According to r2SCAN+rVV10, C8H16Cl2O2Pt (space group C2/c) has a conventional cell volume of 1158 Å³, a number of formula units Z of 4 and a volume per atom of 9.980 Å³.
At the GGA-PBEsol level, AgBaLiSe2 (space group Cmme) shows a unit cell volume of 478.9 Å³ and a number of formula units Z of 4.
At the GGA-PBE level, K3SbSe4 (space group R3c) shows a cell volume (hexagonal axes) of 1641 Å³ and a number of atoms in the cell of 48.
According to r²SCAN, CaN2Se2Th2 (space group R-3m) has a volume of the conventional unit cell (hexagonal axes) of 458.0 Å³, a number of atoms in the cell of 21 and a volume per atom of 21.81 Å³.
According to GGA-PBEsol, Mg2SSe3Zn2 (space group R3m) has a unit cell volume (hexagonal axes) of 559.0 Å³ and a number of formula units Z of 3.
At the DFT-LDA level, BiLaO2Te (space group I4mm) shows a conventional cell volume (Z = 2) of 201.4 Å³.
At the GGA-PBEsol level, AgCuTa2O6 (space group R32) shows a volume of the conventional unit cell (hexagonal axes) of 343.8 Å³ and a number of formula units Z of 3.
At the GGA-PBE level, GeO8Zr3 (space group I-42m) shows a volume of the unit cell (Z = 2) of 269.5 Å³ and a volume per atom of 11.23 Å³.
At the rev-vdW-DF2 level, β-Ti shows a unit cell volume of 33.74 Å³, a number of atoms in the cell of 2 and a volume per atom of 16.87 Å³.
According to GGA-PBE, LiScAs2O7 (space group C2) has a unit cell volume (22 atoms) of 285.5 Å³.
According to rVV10, Ge3La2S6 (space group R3m) has a unit cell volume (hexagonal axes) of 840.0 Å³ and a number of formula units Z of 3.
At the HSE level, Ta2CrFe (space group P4/mmm) (remark: doubtful) shows a cell volume V of 60.10 Å³, a number of formula units Z of 1 and a volume per atom of 15.03 Å³.
At the r²SCAN level, La2MgSc (space group P4mm) shows a unit cell volume (4 atoms) of 123.8 Å³ and a volume per atom of 30.96 Å³.
At the r2SCAN+rVV10+SOC level, AuIn4PtSc6 (space group I4/mmm) shows a volume of the unit cell (Z = 2) of 500.9 Å³.
At the PET-OMat-S (machine-learned potential) level, perovskite LaLuO3 shows a unit-cell volume (Z = 4) of 293.7 Å³.
At the r²SCAN level, Ba7Ir2O13 (space group P-1) shows a unit cell volume (Z = 2) of 779.7 Å³.
According to PET-OMat-S (machine-learned potential), Mo2NbW3 (space group Imma) has a volume of the unit cell (24 atoms) of 392.4 Å³.
At the GGA-PBEsol level, AuCs2Sb (space group Cmcm) shows a unit cell volume of 644.8 Å³ and a number of formula units Z of 4.
At the rev-vdW-DF2 level, SnP2Se6 (space group R3) shows a cell volume V (hexagonal axes, Z = 3) of 696.6 Å³.
According to HSE, FeNiY2 (space group P4/mmm) has a cell volume of 83.79 Å³ and a number of formula units Z of 1.
According to r2SCAN+rVV10, C12H9ClN2O4 (space group P-1) has a cell volume V of 555.0 Å³ and a number of atoms in the cell of 56.
At the r²SCAN level, MoTa (space group Pm-3m) shows a unit cell volume (2 atoms) of 33.24 Å³.
At the r2SCAN+rVV10 level, Bi3CsMg4 (space group P4/mmm) shows a volume of the conventional unit cell (8 atoms) of 264.8 Å³.
According to r²SCAN, MgPd4Sc3 (space group I4/mmm) has a unit cell volume of 278.1 Å³ and a number of formula units Z of 2.